tetragonal RhZn2In (space group I-4m2, tetragonal) by r²SCAN -> Rh 4d orbital occupancy per atom 8.7, occupied Rh 4d band centre relative to E_F -2.37 eV, Zn 3d orbital occupancy per atom 10, occupied Zn 3d band centre relative to E_F -7.71 eV, In 5s orbital occupancy per atom 1.4, occupied In 5s band centre relative to E_F -6.68 eV
tetragonal Ti4TaRh3 (space group P4/mmm, tetragonal) by r²SCAN -> Ti 3d orbital occupancy per atom 2.8, occupied Ti 3d band centre relative to E_F -2.39 eV, Ta 5d orbital occupancy per atom 4.1, occupied Ta 5d band centre relative to E_F -1.84 eV, Rh 4d orbital occupancy per atom 8.3, occupied Rh 4d band centre relative to E_F -3.58 eV
monoclinic RbHg2Cl5 (space group P21/m, monoclinic) by r²SCAN+rVV10 -> Rb 4p orbital occupancy per atom 6.0, occupied Rb 4p band centre relative to the VBM -8.83 eV, Hg 5d orbital occupancy per atom 9.9, occupied Hg 5d band centre relative to the VBM -5.34 eV, Cl 3p orbital occupancy per atom 5.6, occupied Cl 3p band centre relative to the VBM -1.52 eV
LuPdGa2 (space group Cmcm) by r²SCAN -> Lu 5d orbital occupancy per atom 2.1, occupied Lu 5d band centre relative to E_F -2.81 eV, Lu 4f orbital occupancy per atom 14, occupied Lu 4f band centre relative to E_F -5.08 eV, Pd 4d orbital occupancy per atom 9.2, occupied Pd 4d band centre relative to E_F -3.70 eV
orthorhombic Ca2CdSb2 (space group Cmc21, orthorhombic) by r²SCAN+rVV10 -> Cd 4d orbital occupancy per atom 10, occupied Cd 4d band centre relative to the VBM -9.32 eV, Sb 5s orbital occupancy per atom 1.8, occupied Sb 5s band centre relative to the VBM -9.24 eV, Sb 5p orbital occupancy per atom 4.8, occupied Sb 5p band centre relative to the VBM -2.18 eV
hexagonal Y4ZnC2S (space group P-6m2, hexagonal) by r²SCAN -> Y 4d orbital occupancy per atom 1.9, Zn 3d orbital occupancy per atom 10, occupied Zn 3d band centre relative to E_F -7.18 eV, C 2p orbital occupancy per atom 3.4, occupied C 2p band centre relative to E_F -1.58 eV, S 3p orbital occupancy per atom 4.8
YPd2Sb (space group Fm-3m) by r²SCAN -> Sb 5p orbital occupancy per atom 3.6, occupied Sb 5p band centre relative to E_F -3.81 eV
CsRb2IrCl6 (space group Pmmn) by r²SCAN+rVV10 -> Cs 5p orbital occupancy per atom 6.0, occupied Cs 5p band centre relative to the VBM -7.99 eV, Rb 4p orbital occupancy per atom 6.0, occupied Rb 4p band centre relative to the VBM -10.16 eV, Ir 5d orbital occupancy per atom 7.4, occupied Ir 5d band centre relative to the VBM -2.07 eV
VCr5Ga2 (space group P-4m2) by r²SCAN -> Ga 4p orbital occupancy per atom 2.5, occupied Ga 4p band centre relative to E_F -3.38 eV
orthorhombic Zr6TiAl5 (space group Immm, orthorhombic) by r²SCAN -> Zr 4d orbital occupancy per atom 3.2, occupied Zr 4d band centre relative to E_F -1.69 eV, Ti 3d orbital occupancy per atom 2.8, occupied Ti 3d band centre relative to E_F -1.14 eV, Al 3p orbital occupancy per atom 2.3, occupied Al 3p band centre relative to E_F -2.51 eV
orthorhombic Y6GaAl2 (space group Immm, orthorhombic) by r²SCAN -> Al 3p orbital occupancy per atom 2.5, occupied Al 3p band centre relative to E_F -1.60 eV
(NH4)2Mn(H2P2O7)2·2H2O (space group P-1) by r²SCAN+U+rVV10 -> P 3p orbital occupancy per atom 1.1, occupied P 3p band centre relative to the VBM -6.88 eV, O 2p orbital occupancy per atom 5.0, occupied O 2p band centre relative to the VBM -4.65 eV
Mg2NiGe2 (space group C2/m) by r²SCAN -> Ni 3d orbital occupancy per atom 9.0, occupied Ni 3d band centre relative to E_F -2.28 eV, Ge 4s orbital occupancy per atom 1.6, occupied Ge 4s band centre relative to E_F -9.03 eV, Ge 4p orbital occupancy per atom 3.6, occupied Ge 4p band centre relative to E_F -3.45 eV
tetragonal Sr5Sb2OS (space group P4/mmm, tetragonal) by r²SCAN+rVV10 -> S 3p orbital occupancy per atom 5.4, occupied S 3p band centre relative to the VBM -2.51 eV
orthorhombic V12PdGe3 (space group Pmmm, orthorhombic) by r²SCAN -> Ge 4p orbital occupancy per atom 3.3, occupied Ge 4p band centre relative to E_F -3.73 eV
tetragonal HfCu2Ga2 (space group I4/mmm, tetragonal) by r²SCAN -> Ga 4p orbital occupancy per atom 2.7, occupied Ga 4p band centre relative to E_F -3.31 eV
trigonal PdCuAl3 (space group P3m1, trigonal) by r²SCAN -> Pd 4d orbital occupancy per atom 9.3, occupied Pd 4d band centre relative to E_F -4.85 eV, Cu 3d orbital occupancy per atom 9.7, occupied Cu 3d band centre relative to E_F -4.32 eV, Al 3p orbital occupancy per atom 2.3, occupied Al 3p band centre relative to E_F -4.09 eV
cubic TaFe4In (space group F-43m, cubic) by r²SCAN -> Ta 5d orbital occupancy per atom 4.1, occupied Ta 5d band centre relative to E_F -2.63 eV, Fe 3d orbital occupancy per atom 6.8, occupied Fe 3d band centre relative to E_F -2.52 eV, In 5s orbital occupancy per atom 1.2, occupied In 5s band centre relative to E_F -7.13 eV
K2Am2Ti3O10 (space group Fmm2) by r²SCAN -> Ti 3d orbital occupancy per atom 2.0, occupied Ti 3d band centre relative to the VBM -4.44 eV, O 2p orbital occupancy per atom 4.9, occupied O 2p band centre relative to the VBM -3.54 eV
Sr2NiCmO6 (space group Fm-3m) by r²SCAN+U -> Ni 3d orbital occupancy per atom 8.1, occupied Ni 3d band centre relative to the VBM -2.95 eV, per-atom curium 6d orbital population (occupied states) 1.7, centroid of the occupied Cm 6d PDOS (VBM set to zero) -3.33 eV, per-atom curium 5f orbital population (occupied states) 6.8, centroid of the occupied Cm 5f PDOS (VBM set to zero) -2.04 eV
orthorhombic Ag5AuZn2 (space group Pbam, orthorhombic) by r²SCAN -> Ag 4d orbital occupancy per atom 9.9, occupied Ag 4d band centre relative to E_F -5.06 eV, Au 5d orbital occupancy per atom 9.8, occupied Au 5d band centre relative to E_F -4.79 eV, Zn 3d orbital occupancy per atom 10, occupied Zn 3d band centre relative to E_F -7.74 eV
tetragonal Y3Pd7Ge2 (space group I4/mmm, tetragonal) by r²SCAN -> Y 4d orbital occupancy per atom 1.9, occupied Y 4d band centre relative to E_F -2.71 eV, Pd 4d orbital occupancy per atom 9.3, occupied Pd 4d band centre relative to E_F -3.19 eV, Ge 4s orbital occupancy per atom 1.4, occupied Ge 4s band centre relative to E_F -9.45 eV
Ag2PbMgF6 (space group P21/c) by r²SCAN -> F 2p orbital occupancy per atom 5.7, occupied F 2p band centre relative to the VBM -3.49 eV
MgNiRhO4 (space group Imma) by r²SCAN+U -> Ni 3d orbital occupancy per atom 8.2, occupied Ni 3d band centre relative to E_F -3.23 eV, Rh 4d orbital occupancy per atom 7.0, occupied Rh 4d band centre relative to E_F -3.04 eV, O 2p orbital occupancy per atom 5.1, occupied O 2p band centre relative to E_F -3.99 eV
tetragonal Cs3Cu2F7 (space group I4/mmm, tetragonal) by r²SCAN+U -> Cs 5p orbital occupancy per atom 5.9, occupied Cs 5p band centre relative to the VBM -5.90 eV, Cu 3d orbital occupancy per atom 9.1, occupied Cu 3d band centre relative to the VBM -3.44 eV, F 2p orbital occupancy per atom 5.8, occupied F 2p band centre relative to the VBM -2.60 eV
trigonal Nb3TeI6Br (space group P3m1, trigonal) by r²SCAN+rVV10 -> I 5p orbital occupancy per atom 5.1, occupied I 5p band centre relative to the VBM -2.98 eV, Br 4p orbital occupancy per atom 5.4, occupied Br 4p band centre relative to the VBM -3.38 eV
orthorhombic RbMgZnF6 (space group Imma, orthorhombic) by r²SCAN -> Rb 4p orbital occupancy per atom 6.0, occupied Rb 4p band centre relative to E_F -7.61 eV, Zn 3d orbital occupancy per atom 9.7, occupied Zn 3d band centre relative to E_F -4.64 eV, F 2p orbital occupancy per atom 5.7, occupied F 2p band centre relative to E_F -2.00 eV
double perovskite Sr2EuSbO6 by r²SCAN -> Eu 5d orbital occupancy per atom 1.3, occupied Eu 5d band centre relative to the VBM -2.88 eV, Eu 4f orbital occupancy per atom 6.2, occupied Eu 4f band centre relative to the VBM -0.95 eV, Sb 5s orbital occupancy per atom 0.7, occupied Sb 5s band centre relative to the VBM -7.73 eV
trigonal K3Ag2PdF9 (space group P-3m1, trigonal) by r²SCAN -> F 2p orbital occupancy per atom 5.7, occupied F 2p band centre relative to the VBM -4.44 eV
trigonal RuRh2Ga3 (space group P-3m1, trigonal) by r²SCAN -> Ga 4p orbital occupancy per atom 2.0, occupied Ga 4p band centre relative to E_F -4.53 eV
orthorhombic La4Pd3Ga (space group Pmm2, orthorhombic) by r²SCAN -> Ga 4s orbital occupancy per atom 1.2, occupied Ga 4s band centre relative to E_F -6.04 eV, Ga 4p orbital occupancy per atom 2.1, occupied Ga 4p band centre relative to E_F -1.51 eV
tetragonal La2ZnBi4 (space group P-4m2, tetragonal) by r²SCAN+rVV10 -> La 5d orbital occupancy per atom 2.2, La 4f orbital occupancy per atom 0.2, occupied La 4f band centre relative to E_F -1.26 eV, Zn 3d orbital occupancy per atom 9.9, occupied Zn 3d band centre relative to E_F -7.73 eV, Bi 6s orbital occupancy per atom 1.7